Computed values

At the rev-vdW-DF2 level, tin(IV) sulfide (SnS2) [Cmc2_1, No. 36] shows a unit-cell volume (Z = 4) of 276.7 Å³.

According to DFT-r2SCAN, LiCuO2 [C2/m] has a unit cell volume of 74.40 Å³, a number of atoms in the cell of 8 and a volume per atom of 9.300 Å³.

At the DFT-PBE level, AlGaScInSe6 [R3, No. 146] shows a unit cell volume (hexagonal axes) of 712.8 Å³ and a number of formula units Z of 3.

According to DFT-HSE06, silver(I) selenide (Ag2Se) [Cmcm, No. 63] has a unit cell volume (12 atoms) of 294.0 Å³ and a volume per atom of 24.50 Å³.

According to r2SCAN+U, MnMg2GeO6 [R3, No. 146] has a unit cell volume (hexagonal axes, Z = 3) of 290.7 Å³.

At the DFT-r2SCAN level, RbYSe2 [R-3m] shows a unit cell volume (hexagonal axes) of 368.3 Å³ and a number of formula units Z of 3.

According to DFT-PBEsol, CdLaKF6 [P-6, No. 174] has a volume of the conventional unit cell of 125.5 Å³, a number of atoms in the cell of 9 and a volume per atom of 13.94 Å³.

According to DFT (LDA), CuTiZr2 [P4/mmm, No. 123] has a unit cell volume (4 atoms) of 70.15 Å³.